With DFT-r2SCAN, we obtain for FeRh4Zn2Ga [No. 123] a total spin moment of 4.58 μB/formula unit.
Calculations on LiSr2Pt2 [Immm] with DFT-PBEsol yield a total spin moment of 0.00 μB/formula unit.
With DFT-r2SCAN, we obtain for ThAsTe [No. 129] a total spin moment of 0.00 μB/formula unit.
With r²SCAN+rVV10, we obtain for BiScTe3 [No. 186] a total spin moment of 0.00 μB/formula unit.
With DFT-r2SCAN, we obtain for ZrNiRhPd [No. 47] a total spin moment of 0.6 μB/formula unit.
With MS-B86bl, we obtain for GeIrF6 [No. 147] a total spin moment of 0.33 μB/formula unit.
With r²SCAN+U, we obtain for KCeMnWO6 [R3m] a total spin moment of 0.00 μB/formula unit.
Calculations on CuTa3O8 [No. 14] with r²SCANh yield a total spin moment of 0.00 μB/formula unit.
Calculations on IrCo5 [No. 189] with DFT-PBEsol yield a total spin moment of 8.00 μB/formula unit.
With DFT-PBEsol, we obtain for Co6Ni2Si3Ge [No. 6] (remark: another spin order may be lower) a total spin moment of 2.03 μB/formula unit.
With r²SCAN+rVV10, we obtain for MnCoPd3Ni3 [No. 115] (remark: another spin order may be lower) a total spin moment of 9.08 μB/formula unit.
Calculations on Cr2SiO5 [P-1] with DFT-r2SCAN yield a total spin moment of 0.00 μB/formula unit.
With DFT-r2SCAN, we obtain for Ru4Co2PtNi [No. 38] (remark: another spin order may be lower) a total spin moment of 5.82 μB/formula unit.
With r²SCAN+rVV10, we obtain for Cs3LiAg2Te3 [No. 156] a total spin moment of 0.00 μB/formula unit.
With r²SCAN+rVV10, we obtain for MnGe3Te4 [No. 156] a total spin moment of 0.00 μB/formula unit.
Calculations on BaNi2Ge [Pmmn] with DFT-r2SCAN yield a total spin moment of 0.00 μB/formula unit.
Calculations on YHfSbO6 [No. 2] with DFT-r2SCAN yield a total spin moment of 0.00 μB/formula unit.
Calculations on KTaO3 [No. 12] with DFT-r2SCAN yield a total spin moment of 0.00 μB/formula unit.
With r²SCAN+rVV10, we obtain for Cu2MoI2Cl3 [No. 38] a total spin moment of 0.00 μB/formula unit.
Calculations on Sc2B2I [No. 194] with DFT-r2SCAN yield a total spin moment of 0.00 μB/formula unit.
Calculations on Y6In2Al [No. 189] with DFT-r2SCAN yield a total spin moment of 4.65 μB/formula unit.
Calculations on CsAl3O5 [No. 15] with DFT-r2SCAN yield a total spin moment of 0.00 μB/formula unit.
Calculations on CuSiO3 [No. 148] with MS1 (remark: other calculations of this phase find no net moment) yield a total spin moment of 1.0 μB/formula unit.
Calculations on BaScIr [P4/nmm] with DFT-r2SCAN yield a total spin moment of 0.00 μB/formula unit.